Computed values

Within r²SCAN, Al2 As4 Sr3 (C2/c, no. 15) (under 0.5 GPa) is found to have a largest Sr–ligand distance in the first coordination shell of 3.981 angstrom and a relative change in volume ΔV/V_0 of -0.997 %.
Ag6 Ca1 La2 (P6/mmm, no. 191) was studied in r²SCAN, where its EFG tensor eigenvalue V_zz for Ca equals 0.45 ×10²¹ V/m², its η of the EFG at Ca equals 0.00, its Ca quadrupolar coupling magnitude equals 0.445 MHz, its highest nuclear quadrupole resonance frequency of calcium equals 0.095 MHz, its EFG tensor eigenvalue V_zz for La equals 4.50 ×10²¹ V/m² and its η of the EFG at La equals 0.00.
Within r²SCAN+rVV10, Cl1 I3 Sn1 (P2₁, no. 4) is found to have a band center ε_3p − E_VBM of occupied Cl states of -2.53 eV.
Cs1 Hg2 Rb1 S4 Tl2 (P2, no. 3) ((001) biaxial strain, ε = +0.5%) was studied in PET-OMat-S (machine-learned potential), where its total energy per atom referenced to zero strain equals 0.073 meV per atom and its mean in-plane stress (negative in compression) equals 0.059 GPa.
Within r²SCAN, low clinoenstatite MgSiO₃ is found to have a thermal expansion coefficient along the a axis at room temperature of 4.6 ppm/K, a b-axis CTE at room temperature of 11.1 ppm/K and a c-axis CTE at room temperature of 8.2 ppm/K. In experiments on it, the linear thermal expansion coefficient is 13.5 10⁻⁶/K (clinoenstatite, mean up to 1000 C, approximate).
a-Ge₁₅Sb₃₅Se₅₀ (at.%) was studied in r²SCAN+rVV10 (remark: a learned potential made the glass; this method failed its lab check; its conductivities tend to be low), where its 600 K thermal conductivity by the Allen-Feldman (AF) method equals 0.163 W m-1 K-1.
Within r²SCAN+SOC, electron carriers in Ag2 Ge1 O3 (P2₁2₁2₁, no. 19) (remark: The undoped crystal's own electrons and holes change the coefficient by 10 μV/K or more up to 10¹⁸ per cm³ at 600 K and up to 10¹⁹ at 900 K, and the second set's often at heavier doping and lower temperature too. Those values hang on the gap, and on giving electrons and holes the same relaxation time. r2SCAN usually makes a gap too narrow. HSE06 gives these bands a gap of 1.29 eV) is found to have a thermoelectric power (TEP) at room temperature with doping of 1e+18 per cubic centimetre of -420 uV/K, a thermoelectric power (TEP) at room temperature with doping of 1e+19 per cubic centimetre of -226 uV/K and a thermoelectric power (TEP) at room temperature with doping of 1e+20 per cubic centimetre of -69 uV/K.
Al1 Ge1 La1 Zn2 (P4/nmm, no. 129) was studied in r²SCAN, where its d_NN(Zn–Ge) equals 2.48 angstrom, its d_NN(Zn–Al) equals 2.57 angstrom and its d_NN(La–Ge) equals 3.25 angstrom.